compound & symmetry & theory & hull distance [meV atom⁻¹] & E$_{coh}$ per atom [eV atom⁻¹] & total DOS at the Fermi energy [per eV per atom] & Sommerfeld constant without mass enhancement [mJ/(mol K²)] & density ρ [g/cc] \\
\hline
MgAg$_2$Zn$_3$ & Fmmm & DFT (r2SCAN) & 95 & 2.00 & 0.21 & 2.94 & 7.54 \\
Ru$_2$RhAl$_3$ & P4/mmm & DFT (r2SCAN) & 13 & 5.69 & 0.61 & 8.58 & 8.07 \\